Calculated properties

Task: estimate the r2SCAN+rVV10 result for BaAgS2 (#123).
Answer: mean Bader charge (Ag) 0.46 e, mean Bader charge (Ba) 1.50 e and mean Bader charge (S) -0.98 e

Q: What does PBEsol give for InAlB2N4 (#156)?
A: The volume is 9.2 Å³/atom.

Q: What does r2SCAN+rVV10 give for TiSn3O8 (#71)?
A: The shear modulus is 101 GPa and the Young's modulus is 262 GPa.

Task: estimate the r2SCAN result for AlB2N2Sb (#44).
Answer: energy of formation -0.43 eV/atom

Task: estimate the r2SCAN result for NbPd12Ga3 (#123).
Answer: states at the Fermi level per eV per atom of its element (Nb 4d) 0.51, states at the Fermi level per eV per atom of its element (Pd 4d) 0.53, states at the Fermi level per eV per atom of its element (Ga 4s) 0.14 and states at the Fermi level per eV per atom of its element (Ga 4p) 0.18

Task: estimate the r2SCAN result for NaSr3RuO6 (#167) (at 300 K).
Answer: frequency below which heat is carried in 100 nm grains (50%) 80 cm-1 and frequency below which heat is carried in 100 nm grains (90%) 192 cm-1

Task: estimate the PBEsol+DMFT at 600 K result for La3Mn2N6 (#139) (double counting: following, bands: pbesol, kelvin: 600).
Answer: magnetic ions' share of the states at the poorer edge of the gap by DMFT, taken as 0 if there is no gap or a wide band sets it 0.00 %

Q: What does r2SCAN with HSE06 band edges give for the fluorine vacancy (V_F) in lithium hexafluorotantalate (#148)?
A: The unpaired electrons (charge +1) is 0.00 and the unpaired electrons (charge 0) is 1.

Task: estimate the r2SCAN result for Ba2PdPt (P21/m).
Answer: states at the Fermi level per eV per atom of its element (Ba 5d) 0.11, states at the Fermi level per eV per atom of its element (Pd 4d) 0.042 and states at the Fermi level per eV per atom of its element (Pt 5d) 0.078

Q: What does r2SCAN with spin–orbit coupling give for Ba7Bi4O (#12)?
A: The valence spin splitting is 0.00 meV, the valence spin splitting coefficient α is 0.00 eV Å, the conduction spin splitting is 0.00 meV and the conduction spin splitting coefficient α is 0.00 eV Å.

Q: What does PBEsol give for IrInS (#31)?
A: The lowest optical phonon at the zone centre (negative if imaginary) is 67.97 cm⁻¹.

Task: estimate the HSE06 with spin–orbit coupling result for negative charge carriers (e⁻) in Sr5Sn3 (#140).
Answer: Seebeck coefficient at 900 K (doping 1e+18 per cm³) -69 μV/K, Seebeck coefficient at 900 K (doping 1e+19 per cm³) -70 μV/K, Seebeck coefficient at 900 K (doping 1e+20 per cm³) -79 μV/K and Seebeck coefficient at 900 K (doping 1e+21 per cm³) -66 μV/K